{"formula": "Sr3PbSe2S2", "sg": "I4/mmm", "xc": "a calculation of effective masses (r²SCAN on HSE06's structure, without spin-orbit coupling)", "mean mass of the heavier carrier in r2SCAN [mₑ]": 0.25}